First-principles data

* FePd₂Cu [P4/mmm, No. 123]: r2SCAN meta-GGA volume of the conventional unit cell 54.07 Å³, number of atoms in the cell 4